Crystal	Space group	Method	Result
Zr6MnInBi	P-6	PET-OMat-S (machine-learned potential)	conventional cell volume 198.5 Å³; number of formula units Z 1
cubic Cr3Ga	Pm-3n, #223	MACE-MPA-0 (machine-learned potential)	conventional cell volume (8 atoms) 98.18 Å³
C	Fd-3m	MEAM (force field)	conventional cell volume (8 atoms) 44.98 Å³
cubic IrCu	Pm-3m, #221	PET-OMat-S (machine-learned potential)	conventional cell volume (Z = 1) 26.34 Å³